DFT results

formula; symmetry; functional; result
AgRhS2; P-3m1; vdW-DF-cx; "unit-cell volume 67.84 Å³; number of atoms in the cell 4"
hexagonal niobium boride NbB4; P63/mmc; r²SCAN; "cell volume 87.92 Å³; number of formula units Z 2"
AcAuSn; F-43m; r²SCAN; "cell volume 368.4 Å³; number of atoms in the cell 12"
orthorhombic strontium cobalt oxide SrCo3O4; Cmmm; MACE-MPA-0 (machine-learned potential); "unit cell volume (Z = 2) 233.4 Å³; volume per atom 14.59 Å³"